DFT results

[r²SCAN] TaNbGe2Si2 (Amm2, orthorhombic): electron-phonon coupling constant λ = 0.304, electrons' mean free path at 300 K = 12.38 nm
[GGA-PBEsol] WRu (P-1, triclinic) (remark: doubtful: it relaxed to a cell whose proportions differ from the given one's by over 8%): electron-phonon coupling constant λ = 0.500, electrons' mean free path at 300 K = 5.890 nm